DFT results

r²SCAN run on triclinic Ca₂MgAl₂Si₃O₁₂ [P1̄, #2] finished: unit-cell volume (40 atoms) = 429.2 Å³